First-principles data

At the r²SCAN+rVV10 level, tetragonal Ba$_2$Eu$_2$Sb$_2$O in I4/mmm shows an optical dielectric constant (real part, 633 nm) of 9.1 and an imaginary part of the dielectric function at 633 nm of 3.4. At the r²SCAN+rVV10 level, AcHIBr in R3m shows a mean Bader charge on actinium atoms of 2.04 e, a mean Bader charge on hydrogen atoms of -0.67 e, a mean Bader charge on iodine atoms of -0.65 e and a mean Bader charge on bromine atoms of -0.72 e. According to r2SCAN meta-GGA, orthorhombic Mo$_2$CoPt in Pmmm has an optical dielectric constant (real part, 633 nm) of -3.3 and an imaginary part of the dielectric function at 633 nm of 38. At the r²SCAN+rVV10 level, Pd (100) [Fm$\bar{3}$m]/MgGeAs$_2$ (110) [I$\bar{4}$2d] (remark: this method failed a lab check: work of separation) shows a W$_{sep}$ of 3.10 J/m2. According to PET-OMAD-S (machine-learned potential), tetragonal ordered ScBiTe$_{0.5}$Se$_{0.5}$ in P4mm (remark: without LO-TO splitting) has a maximum zone-center phonon frequency (no LO-TO splitting) of 232 cm^-1. According to r2SCAN meta-GGA, orthorhombic La$_2$Pt$_3$As in Fmmm has a formation energy of -1.27 eV per atom. At the r²SCAN+rVV10 level, monoclinic CsTl$_2$AtF$_2$ in P2$_1$/m shows a formation energy of -1.79 eV per atom. According to r2SCAN meta-GGA, S$_\text{O}$ (site 2 of 4) in mullite-type Bi$_2$Al$_4$O$_9$ (on 1 of 18 sublattice sites) has a lattice parameter a of 7.642 Å, a b-axis lattice constant of 8.467 Å, a c of 5.764 Å, a doped-site bond distance d$_{avg}$, averaged over the 2 nearest neighbours of 2.309 Å and a change in average atomic volume of 4.136 %.